Compound & Space group & System & Theory & Remark & Seebeck coefficient at 900 K (doping 1e+18 per cm³) [μV/K] & Seebeck coefficient at 900 K (doping 1e+19 per cm³) [μV/K] & Seebeck coefficient at 900 K (doping 1e+20 per cm³) [μV/K] & Seebeck coefficient at 900 K (doping 1e+21 per cm³) [μV/K] \\
\hline
orthorhombic SrNb2O6 & Pbam, No. 55 & CB electrons & HSE06 + SOC & - & -649 & -451 & -258 & -95 \\
ullmannite-type BiIrTe & - & CB electrons & r2SCAN + SOC & The undoped crystal's own electrons and holes change the coefficient by 10 μV/K or more up to 10¹⁸ per cm³ at 600 K and up to 10¹⁹ at 900 K, and the second set's often at heavier doping and lower temperature too. Those values hang on the gap, and on giving electrons and holes the same relaxation time. r2SCAN usually makes a gap too narrow. HSE06 gives these bands a gap of 0.86 eV & -7 & -227 & -342 & -173 \\
BaDy2PdO5 & P4/mbm & electrons & r2SCAN + SOC & - & -817 & -618 & -420 & -218 \\
orthorhombic GeO & Pbcm, No. 57 & holes & HSE06 + SOC & - & 734 & 535 & 338 & 151 \\